Calculated properties

CuFeO5P (Pnma), (001)-oriented surface, outermost layer 2 O, subsurface Fe, from the bulk band edges by HSE06 => surface electron affinity (EA) 4.0 eV
Cs2LiNaTe2 (P-4m2) by r2SCAN+rVV10 => electron band mass 0.59 m_e
MgZnSe2 (R3m), Mg on Zn's site, in the growth that favours it most by r2SCAN+rVV10 with HSE06 band edges => defect formation energy of the 0 charge state for E_F at the valence band edge -0.01 eV
Eu2LaPb3PdPt2 (Amm2) by r2SCAN => magnitude of the Eu quadrupole coupling constant 101 MHz, highest pure quadrupole resonance frequency of europium 30.4 MHz, electric field gradient V_zz at Pd 3.96 ×10²¹ V/m², Pd-site field-gradient asymmetry parameter 0.27, magnitude of the Pd quadrupole coupling constant 63.2 MHz, highest pure quadrupole resonance frequency of palladium 18.7 MHz
Ca2CuNi2 (Immm) by PBEsol => heat of formation -0.1 eV atom⁻¹
monoclinic AlNbO4 (C2/m), holes by HSE06 with spin–orbit coupling (remark: The holes are so heavy that they may hop rather than move in bands, which the calculation assumes) => Seebeck coefficient at 300 K and a carrier concentration of 1e+18 cm⁻³ 767 μV/K, Seebeck coefficient at 300 K and a carrier concentration of 1e+19 cm⁻³ 569 μV/K, Seebeck coefficient at 300 K and a carrier concentration of 1e+20 cm⁻³ 372 μV/K, Seebeck coefficient at 300 K and a carrier concentration of 1e+21 cm⁻³ 186 μV/K
Sr2La3Nb3O14 (C2) by Meep, on r2SCAN with the gap of HSE06 => extinction ratio of the wire grid at 193 nm 45.2 dB, transmission of the wire grid at 193 nm 28 %
Se12Te17 (P1) by r2SCAN+rVV10 => net magnetization 0.0 Bohr magnetons per atom
Ga2InSe4 (P-42m) by r2SCAN+rVV10 => 4p orbital population per Se atom (occupied states) 4.4, occupied Se 4p band centre relative to E_F -4.63 eV
Cu5Sn (C2) by r2SCAN => ħω_p (intraband, unscreened) 6.83 eV, lowest principal unscreened plasma frequency 6.66 eV, lowest-energy plasmon 13.25 eV, plasmonic quality factor −ε_1/ε_2 at 633 nm 1.5, solar absorptance α_s (opaque) 25 %, daylight transmittance of a 10 nm film 39 %
Ni3RuY4 (P4/mmm) by r2SCAN (remark: metallic, and in good metals electrons carry most of the heat) => electronic thermal conductivity from the Wiedemann–Franz law at 300 K 68 W/mK, ratio of bulk modulus to shear modulus 2.19, longitudinal wave velocity 4.75 km s⁻¹, sound velocity v_T (shear mode) 2.53 km s⁻¹, mean sound speed 2.83 km s⁻¹, θ_D 314 K, minimum lattice thermal conductivity 0.76 W/mK
Fe3Ni13 (P-6m2) by r2SCAN => DOS at E_F 0.74 per eV per atom